Computed values

Compound & Symmetry & Case & Theory & Remark & Result \\
\hline
rock-salt PbTe & Fm-3m & (100) surface & the study of adsorption in HSE06 (starting from r²SCAN+rVV10's structures) & at this coverage & adsorption energy of H by HSE06 1.50 eV \\
PtCu6 & R-3m & (10-17) surface & the study of adsorption in HSE06 (starting from r²SCAN's structures) & - & adsorption energy of H by HSE06 -0.446 eV; adsorption energy of CO by HSE06 -1.66 eV; adsorption energy of H less that of CO by HSE06 1.21 eV \\
La2Ir2Ga & C2/c & (11-1) surface & the study of adsorption in HSE06 (starting from r²SCAN's structures) & - & adsorption energy of H by HSE06 -0.83 eV; adsorption energy of S by HSE06 -2.88 eV; adsorption energy of H less that of S by HSE06 2.06 eV \\
Cu$_{2}$GaAlTe$_{4}$(100) surface & I$\bar{4}$, #82 & - & the study of adsorption in HSE06 (starting from r²SCAN+rVV10's structures) & - & adsorption energy of H by HSE06 -0.49 eV \\